Sr2AlSbSe5 in Cmc2_1
functional: r2SCAN+rVV10
convex hull distance ΔE_hull: 12 meV/atom
E_coh: 4.10 eV/atom
ρ: 4.94 g/cm3
ΔH_f (incl. SOC): -1.436 eV/atom

Ba2CrMoO6 in I4/mmm
functional: r2SCAN+U
convex hull distance ΔE_hull: 14 meV/atom
ρ: 6.68 g/cm3